HSE06 gives SrFe2(PO4)2 in No. 14 a largest sphere-integrated Fe moment magnitude of 3.44 μ_B.
HSE06 predicts that La2NiGeO6 in No. 14 has a largest sphere-integrated Ni moment magnitude of 1.71 μ_B.
HSE06 predicts that K3Co2PaO6 in No. 12 has a largest sphere-integrated Co moment magnitude of 2.65 μ_B.
HSE06 predicts that BaZnF5 in No. 71 has a largest sphere-integrated Zn moment magnitude of 0.33 μ_B and a largest sphere-integrated F moment magnitude of 0.21 μ_B.
HSE06 gives ZnMnF4 in No. 14 a largest sphere-integrated Mn moment magnitude of 4.26 μ_B.
HSE06 predicts that SrCo3(P2O7)2 in P21/c has a largest sphere-integrated Co moment magnitude of 2.66 μ_B.
HSE06 gives Li4PbCu3F12 in No. 204 a largest sphere-integrated Cu moment magnitude of 0.81 μ_B.
HSE06 gives CuNiF5 in P-1 a largest sphere-integrated Ni moment magnitude of 1.69 μ_B.